According to r2SCAN, MoN₄Sr₃ (space group No. 15) has an αe of 2.53, an electron polaron binding energy of 117 meV, an electron polaron mass of 1.9 mₑ, a Fröhlich polaron coupling constant for holes of 8.42 and a mean longitudinal optical phonon energy of 45 meV. According to HSE06, CsS₃ (space group No. 2) has a calculated energy gap of 2.40 eV.